Computed values

DFT-r2SCAN gives Hf3N4 (space group Pnma) a cohesive energy with spin-orbit coupling of 7.19 eV/atom. DFT-r2SCAN predicts that TaO(PO4) (space group P4/n) has a cohesive energy with spin-orbit coupling of 6.38 eV/atom.